First-principles data

r²SCAN+U gives tetragonal double perovskite strontium iron niobate an electron eff. mass (ab plane) of 3.0 m₀ and an electron m* (∥ c) of 1.9 m₀.
DFT-r2SCAN gives Ca3Al2Si4 (C2/m) an ε″ (interband, 0.5 eV) of 12, an ε″ (interband, 0.75 eV) of 10, an ε″ (interband, 1 eV) of 7.7, an ε″ (interband, 1.25 eV) of 12, an ε″ (interband, 1.5 eV) of 23 and an ε″ (interband, 2 eV) of 21.
DFT-r2SCAN gives Sr2VN3 (Cmce) (remark: without LO-TO splitting) a highest-frequency Γ mode without LO–TO splitting of 972 cm^-1.
DFT-r2SCAN gives NaAmS2 (R-3m) a N_6d(EF) of Am in states/(eV·Am atom) of 0.055, a N_5f(EF) of Am in states/(eV·Am atom) of 1.70 and a N_3p(EF) of S in states/(eV·S atom) of 0.23.